Calculations on Y3Pd12Bi (P4/mmm) with DFT (r2SCAN) yield an E_hull of 1 meV/atom, a cohesive energy per atom of 4.71 eV per atom, a D(E_F) of 0.28 per eV per atom, a bare electronic specific heat coefficient γ of 10.7 mJ/(mol K²), a ρ of 10.6 g cm⁻³ and a DFT+SOC formation energy of -0.706 eV per atom. With DFT (r2SCAN), we obtain for BaCaMg2Ag4 (R-3m) an E_hull of 36 meV/atom, a cohesive energy per atom of 2.60 eV per atom, a D(E_F) of 0.47 per eV per atom, a bare electronic specific heat coefficient γ of 8.88 mJ/(mol K²) and a ρ of 5.26 g cm⁻³. With DFT (r2SCAN), we obtain for Pt2Sn3:Zn (1 Zn_Pt per 8 Pt sites) a relative formation volume ΔV_f/V_elements of -3.54 %, a formation energy of -0.5111 eV/atom and a signed distance to the convex hull of competing phases (negative if stable) of 0.0263 eV/atom. With r²SCAN+DMFT at 600 K with a fixed double counting, we obtain for NbVP (Pnma) a relative DMFT spectral weight of the magnetic ions at the poorer gap edge (taken as 0 for no gap or a gap set by a wide band) of 0.00 % and an electronic heat capacity coefficient by DMFT of 5.22 mJ/(mol K²). Calculations on Mg4Ir (I4/m) with DFT (r2SCAN) yield an E_hull of 83 meV/atom, a cohesive energy per atom of 3.01 eV per atom, a D(E_F) of 0.35 per eV per atom, a bare electronic specific heat coefficient γ of 4.10 mJ/(mol K²), a ρ of 5.40 g cm⁻³ and a DFT+SOC formation energy of -0.204 eV per atom. With DFT (r2SCAN), we obtain for AgLaF4 (P4/mmm) an entropy at 298.15 K of 189.30 J/(mol K). Calculations on NiPdZn10 (Imm2) with PBEsol+DMFT yield a coefficient of the T-linear term in the electronic heat capacity of 8.60 mJ/(mol K²). With DFT (r2SCAN), we obtain for NbO2 (P2/c) an E_hull of 78 meV/atom, a D(E_F) of 0.18 per eV per atom, a bare electronic specific heat coefficient γ of 1.29 mJ/(mol K²) and a ρ of 5.95 g cm⁻³. When NbO2 (tetragonal, I41/a) is measured, the density is 5.9 g/cm³ (theoretical density).